Calculated properties

HSE06 hybrid DFT run on francium tantalum nitride (FrTaN2) [Fd-3m, cubic] finished: theoretical smallest valence-to-conduction band separation at the same k-point = 3.12 eV, theoretical Eg^SOC = 3.04 eV, theoretical SOC-corrected minimum direct gap = 3.04 eV
r2SCAN+rVV10 run on CdSnSi2O6 [R-3, rhombohedral], on the lattice of MgSnSi2O6 finished: theoretical E_gap = 1.52 eV